First-principles data

With r2SCAN, we obtain for monoclinic Fe4Sb3 [C2/m] a plasma frequency of 3.68 eV, a root-mean-square Fermi velocity of 4.55 ×10⁵ m/s, a bulk resistivity × electron mean free path of 20.6 ×10⁻¹⁶ Ω m², a minimum plasma energy ħω_p of 2.93 eV, a maximum plasma energy ħω_p of 4.17 eV and a best-axis ρλ of 17.4 ×10⁻¹⁶ Ω m².

With r2SCAN, we obtain for orthorhombic Ag7Zn2InSb2 [Cmmm] a plasma frequency of 5.08 eV, a root-mean-square Fermi velocity of 8.34 ×10⁵ m/s, a bulk resistivity × electron mean free path of 16.8 ×10⁻¹⁶ Ω m², a minimum plasma energy ħω_p of 4.40 eV, a maximum plasma energy ħω_p of 5.80 eV and a best-axis ρλ of 13.4 ×10⁻¹⁶ Ω m².